First-principles data

compound & space group & theory & result \\
\hline
As₂W & No. 12 & HSE06 hybrid DFT & volume of the conventional unit cell (Z = 4) 200.2 Å³ \\
Bi₂O₆SnSr & No. 146 & r2SCAN meta-GGA & cell volume (hexagonal axes, 30 atoms) 469.1 Å³ \\
Co₄Pd₃ & No. 139 & DFT (PBEsol) & unit cell volume 172.2 Å³; number of atoms in the cell 14 \\
PdPt₅Sn₂ & No. 139 & DFT (PBEsol) & conventional cell volume 255.9 Å³; number of formula units Z 2 \\
CuNi₂Ta & No. 12 & r2SCAN meta-GGA & cell volume (96 atoms) 1205 Å³ \\
Ag₂SSe₂Sn & No. 36 & DFT (PBEsol) & cell volume 616.2 Å³; number of atoms in the cell 24 \\
N₃V₂W & No. 190 & DFT (PBEsol) & conventional cell volume 107.5 Å³; number of atoms in the cell 12 \\
AlGaS₂Te & No. 25 & HSE06 hybrid DFT & volume of the conventional unit cell 518.8 Å³; number of formula units Z 4 \\